Computed values

When RhNaCs2I4Br2 [C2/m] is calculated with DFT-r2SCAN, the conventional cell volume (Z = 2) is 796.4 Å³ and the volume per atom is 39.82 Å³.
We ran DFT-r2SCAN on intermetallic La3Cu2Sn4 [C2/m] and found that its unit cell volume (18 atoms) is 481.3 Å³.
We ran r2SCAN+rVV10 on Rb2NaAgBr6 [I4/m] and found that its volume of the conventional unit cell (Z = 2) is 638.6 Å³ and its volume per atom is 31.93 Å³.
When AgH3NI [P21/m] is calculated with PET-MAD-S 1.6 (machine-learned potential), the volume of the conventional unit cell (Z = 2) is 193.4 Å³.
When vanadium tungsten nitride (VW3N4) [Amm2] is calculated with DFT-r2SCAN, the unit cell volume is 156.7 Å³ and the number of formula units Z is 2.
When HfTi3Ga4 [Pmma] is calculated with DFT-r2SCAN, the volume of the unit cell is 259.8 Å³ and the number of formula units Z is 2.
When intermetallic VZn2In [P4/mmm] is calculated with DFT-r2SCAN, the conventional cell volume is 63.84 Å³, the number of formula units Z is 1 and the volume per atom is 15.96 Å³.
We ran DFT-r2SCAN on strontium titanium antimonide (Sr3TiSb) [P4/nmm] and found that its cell volume V is 403.3 Å³ and its number of formula units Z is 2.
When Ta2V4N3 [C2/m] is calculated with vdW-DF3-opt1, the volume of the conventional unit cell (18 atoms) is 203.4 Å³.
We ran Stillinger-Weber (force field) on Hg3Cd2S3Se2 [R3m] and found that its volume of the conventional unit cell (hexagonal axes) is 784.9 Å³, its number of formula units Z is 3 and its volume per atom is 26.16 Å³.
When intermetallic AgAuIn2Bi2 [F222] is calculated with DFT-r2SCAN, the cell volume is 599.0 Å³ and the number of formula units Z is 4.
When calcium bismuth oxide (CaBiO3) [R3] is calculated with N12, the unit cell volume (hexagonal axes, 30 atoms) is 439.8 Å³ and the volume per atom is 14.66 Å³.
When titanium osmium phosphide (Ti2Os3P2) [R3m] is calculated with PET-OMat-S (machine-learned potential), the conventional cell volume (hexagonal axes) is 311.2 Å³ and the number of formula units Z is 3.
When NbRuB3 [Cmcm] is calculated with DFT-r2SCAN, the cell volume V (20 atoms) is 188.4 Å³.
We ran PET-MAD-S 1.6 (machine-learned potential) on InNaRb2I2Cl2 [P2/m] and found that its conventional cell volume (Z = 1) is 305.5 Å³.
When lanthanum palladium gallium silicide (LaPd2GaSi) [P4/nmm] is calculated with DFT-r2SCAN, the cell volume V (10 atoms) is 189.2 Å³.
We ran rev-vdW-DF2 on PtTiSe2Te2 [P3m1] and found that its unit cell volume is 144.7 Å³ and its number of formula units Z is 1.
We ran DFT-PBEsol on Si3C2Ge [Cm] and found that its unit-cell volume is 161.2 Å³ and its number of formula units Z is 2.
When intermetallic BaPtIn [P4/nmm] is calculated with DFT-r2SCAN, the volume of the unit cell (Z = 2) is 167.9 Å³.
When intermetallic Ca14LaMg [P4/mmm] is calculated with DFT-r2SCAN, the unit cell volume is 663.8 Å³ and the number of formula units Z is 1.
We ran DFT-PBE on lanthanum rhenium silicide (LaRe4Si2) [Cmmm] and found that its cell volume (Z = 2) is 246.3 Å³.
When intermetallic HfTiTaPd [P4mm] is calculated with DFT-r2SCAN, the cell volume is 70.60 Å³ and the number of formula units Z is 1.
We ran r2SCAN+rVV10 on AuP5O13 [Cc] and found that its unit-cell volume is 1946 Å³ and its number of atoms in the cell is 152.
When HfPtCuIn [F-43m] is calculated with MS1, the conventional cell volume is 266.8 Å³ and the number of formula units Z is 4.